At the PBEsol with the coupling to phonons level, tetragonal Zr6N5 (P4/mmm, #123) shows a Sommerfeld coefficient γ of 30.35 mJ/(mol K²).